Computed values

crystal & space group & theory & hole effective mass at 2° from the a axis [m₀] \\
\hline
VO(SO$_4$)·6H$_2$O & P-1, #2 & r²SCAN+U+rVV10 & 7.1 \\